Simulation summary

Y3Mg3PtCuZn (space group P-6, hexagonal) was studied in DFT-r2SCAN, where its reflectance (450 nm) equals 56 %, its reflectance (550 nm) equals 63 %, its reflectance (633 nm) equals 63 % and its reflectance (650 nm) equals 63 %. Interstitial Mg in anatase (titanium(IV) oxide) was studied in DD-RSH-CAM (remark: further charges may be stable), where its emission width at 300 K (hole capture at charge +1) equals 0.72 eV. Within DFT-r2SCAN, Ta0.59Nb0.41O2.5 glass (remark: a learned potential made the glass) is found to have a static dielectric constant of 20.484. Within r2SCAN+rVV10, the Na(110)/W-terminated WC(0001) interface is found to have a work of separation of 1.44 J/m², a work of adhesion (at most twice the metal's surface energy) of 0.53 J/m², a contact angle of 0 degrees and a spacing of 2.87 Å. ZrNbB4 (space group Immm, orthorhombic) was studied in DFT-r2SCAN, where its unscreened plasma energy of free electrons equals 6.73 eV, its least unscreened plasma energy over polarisations equals 6.32 eV, its lowest plasmon equals 22.14 eV, its plasmonic quality −ε1/ε2 at 633 nm equals 0.39, its sunlight absorbed by an opaque piece equals 36 % and its daylight through a 10 nm film equals 32 %. Within DFT-r2SCAN, V2Mn3Ge2 (space group R3m, rhombohedral) is found to have a colour CIELAB (L*) of 77, a colour CIELAB (a*) of -2, a colour CIELAB (b*) of 4 and a colour CIELAB (C*) of 5. Within r2SCAN+rVV10, Sr2SiTe2S2 (space group P21/m) is found to have a field gradient Vzz (Si) of 0.89 ×10²¹ V/m², a field gradient's asymmetry (Si) of 0.01, a field gradient Vzz (S) of 9.45 ×10²¹ V/m², a field gradient's asymmetry (S) of 0.11, a quadrupole coupling size (S) of 15.9 MHz and a highest NQR line (S) of 7.95 MHz. NbCo2Al (space group Fm-3m) (on the lattice of NbIr2Al) was studied in PBEsol+DMFT, where its largest lasting moment of a d shell in the paramagnet equals 0.797 μB, its largest instantaneous moment of a d shell equals 1.737 μB and its mass enhancement of the quasiparticles equals 2.766. SrPdIrO6 (space group P-31c, trigonal) was studied in DFT-r2SCAN, where its mean phonon frequency (Sr) equals 125 cm-1, its mean phonon frequency (Pd) equals 257 cm-1, its mean phonon frequency (Ir) equals 194 cm-1 and its mean phonon frequency (O) equals 452 cm-1. Within r2SCAN+rVV10, C3H5ClN4O4 (space group P2_1/c, monoclinic) is found to have an electron density of states mass of 8.8 m_e, an effective density of conduction states at 300 K of 6.5e+20 per cm³, a distance to the next conduction band of 0.00 eV, a hole mass of 29 m_e, a hole density of states mass of 18 m_e and an effective density of valence states at 300 K of 2e+21 per cm³. Within DFT-PBEsol, Ti3Nb (space group Cmcm, orthorhombic) (remark: doubtful) is found to have a resistivity at 300 K of 109.5 μΩ cm. Within DFT-r2SCAN, CaSiP2 (space group I-42d, tetragonal) is found to have an energy above hull of 27 meV/atom, a cohesive energy of 4.18 eV/atom and a density of 2.49 g/cm³. silver fluosilicate (Ag2SiF6) (space group C2/m, monoclinic) was studied in DFT-r2SCAN, where its electron density of states mass equals 0.56 m_e, its effective density of conduction states at 300 K equals 1.1e+19 per cm³, its distance to the next conduction band equals 3.62 eV, its hole mass equals 12 m_e, its hole density of states mass equals 11 m_e and its effective density of valence states at 300 K equals 9.2e+20 per cm³. Within DFT-HSE06, interstitial O in rhombohedral BaTiO3 (space group R3m) is found to have an emission width at 300 K (electron capture at charge +1) of 0.85 eV. lead fluoride sulfate (Pb2(SO4)F2) (space group C2/c, monoclinic) was studied in DFT-r2SCAN, where its elastic constant (C44) equals 24.8 GPa, its elastic constant (C55) equals 18.9 GPa, its elastic constant (C66) equals 16.6 GPa, its elastic constant (C15) equals -8.9 GPa, its elastic constant (C25) equals 3.9 GPa and its elastic constant (C35) equals -0.1 GPa. Within r2SCAN+U, CaCo2F6 (space group P-31m, trigonal) is found to have an effective density of valence states at 300 K of 1.2e+21 per cm³, a distance to the next valence band of its spin of 0.00 eV and a distance to the valence top of the other spin of 0.72 eV.